r2SCAN gives Mo₂GaRbO₈ (P3̄m1) a Mo–O nearest-neighbor distance of 1.72 Å, a Ga–O nearest-neighbor distance of 1.95 Å and a Rb–O nearest-neighbor distance of 3.02 Å.
r2SCAN+rVV10 gives GdZnInSe3 (Cmcm) a Zn–Se nearest-neighbor distance of 2.43 Å, a Gd–Se nearest-neighbor distance of 2.88 Å and an In–Se nearest-neighbor distance of 3.31 Å.
r2SCAN+rVV10 gives C₅H₉BCl₃CuNO₃ (Cc) a H–O nearest-neighbor distance of 0.97 Å, a N–H nearest-neighbor distance of 1.03 Å, a H–C nearest-neighbor distance of 1.08 Å, a B–O nearest-neighbor distance of 1.35 Å, a dNN(C–C) of 1.38 Å and a Cu–O nearest-neighbor distance of 1.98 Å.
r2SCAN predicts that Sn₂AlHf₅ (I4/mcm) has a dNN(Al–Al) of 2.76 Å, a dNN(Hf–Hf) of 2.76 Å, a Hf–Al nearest-neighbor distance of 2.88 Å and a Hf–Sn nearest-neighbor distance of 2.92 Å.